FeRu3Al4 (P4/mmm) by PBEsol+DMFT => electronic heat capacity coefficient γ 42.568 mJ/(mol K²)
Y2ScNi9 (R-3m), at 3 GPa by PBEsol+DMFT => electronic heat capacity coefficient γ 42.66 mJ/(mol K²)
CV2 (Pbcn) by PBEsol+DMFT => electronic heat capacity coefficient γ 4.596 mJ/(mol K²); vs observed: VC0.5 (alloy, orthorhombic, Pbcn): Sommerfeld coefficient 2.27 mJ/(mol K²)
Mo₂ZrS₃Te₃ (P3m1) by PBEsol+DMFT => electronic heat capacity coefficient γ 10.206 mJ/(mol K²)
TiGaAs (P4/nmm) by PBEsol+DMFT => electronic heat capacity coefficient γ 5.376 mJ/(mol K²)
Pd₆AuLi (P4/mmm) by PBEsol+DMFT => electronic heat capacity coefficient γ 22.864 mJ/(mol K²)
Ti₂FeAuCo₂Al₂ (P-4m2), biaxial ε∥ = +0.75%, (001) plane by PBEsol+DMFT => electronic heat capacity coefficient γ 26.656 mJ/(mol K²)
Lu3TiO (P4/mmm), on the lattice of Gd3TiO by PBEsol+DMFT => electronic heat capacity coefficient γ 27.025 mJ/(mol K²)
HfVMo₂N₂ (Amm2) by PBEsol+DMFT => electronic heat capacity coefficient γ 12.084 mJ/(mol K²)
FeSn (Cmmm) by PBEsol+DMFT => electronic heat capacity coefficient γ 76.40 mJ/(mol K²)
Ni₆IrCo (P4/mmm) by PBEsol+DMFT => electronic heat capacity coefficient γ 106.56 mJ/(mol K²)
NbTe₂ (P-6m2), ultrathin sheet, 2-layer by PBEsol+DMFT => electronic heat capacity coefficient γ 9.417 mJ/(mol K²)
ZnV2Se4 (C2/m) by PBEsol+DMFT => electronic heat capacity coefficient γ 25.361 mJ/(mol K²)
LaCu₃O₄ (Pm-3n), under 4 GPa by PBEsol+DMFT => electronic heat capacity coefficient γ 10.848 mJ/(mol K²)
Fe₂PtPdSi₂ (P4mm) by PBEsol+DMFT => electronic heat capacity coefficient γ 97.38 mJ/(mol K²)
V6TeSe (R-3) by PBEsol+DMFT => electronic heat capacity coefficient γ 15.864 mJ/(mol K²)
B19 VPt, under 10 GPa by PBEsol+DMFT => electronic heat capacity coefficient γ 5.954 mJ/(mol K²)
Nb₃VN₅ (Cm) by PBEsol+DMFT => electronic heat capacity coefficient γ 12.042 mJ/(mol K²)
Co3Al4 (I4/mmm), -0.75% biaxial strain in the (001) plane by PBEsol+DMFT => electronic heat capacity coefficient γ 42.749 mJ/(mol K²)
NaBa₂RuO₆ (Fm-3m) by PBEsol+DMFT => electronic heat capacity coefficient γ 23.21 mJ/(mol K²)
WCoPt₂ (I4/mmm) by PBEsol+DMFT => electronic heat capacity coefficient γ 15.636 mJ/(mol K²)
BaCu₃O₄ (Cmmm), uniaxially strained by +0.75% along [001] by PBEsol+DMFT => electronic heat capacity coefficient γ 24.800 mJ/(mol K²)
Pd5Ag2 (C2/c) by PBEsol+DMFT => electronic heat capacity coefficient γ 27.433 mJ/(mol K²)
MnB₄ (Immm) by PBEsol+DMFT => electronic heat capacity coefficient γ 10.570 mJ/(mol K²)
Mn₃Co₅ (Pmm2) by PBEsol+DMFT => electronic heat capacity coefficient γ 43.160 mJ/(mol K²)
Co₂C (Pnnm) by PBEsol+DMFT => electronic heat capacity coefficient γ 9.216 mJ/(mol K²)
(001)-oriented CaRu₄Ge₆ surface (I-42m), t_film = 9.1 Å by PBEsol+DMFT => electronic heat capacity coefficient γ 13.82 mJ/(mol K²)
Mo₂CoPt₂CuAl₂ (P-4m2), keeping the Ti₂CoPt₂CuAl₂ lattice by PBEsol+DMFT => electronic heat capacity coefficient γ 62.944 mJ/(mol K²)
Ni₂AsSe₂ (P6₃/mmc), ultrathin sheet, 2-layer by PBEsol+DMFT => electronic heat capacity coefficient γ 7.275 mJ/(mol K²)
CoNi₂Ga (P4/mmm) by PBEsol+DMFT => electronic heat capacity coefficient γ 44.92 mJ/(mol K²)
CoCuAl₂ (Fm-3m) by PBEsol+DMFT => electronic heat capacity coefficient γ 6.692 mJ/(mol K²)
CaLaNi4Ge4 (P4/mmm) by PBEsol+DMFT => electronic heat capacity coefficient γ 18.59 mJ/(mol K²)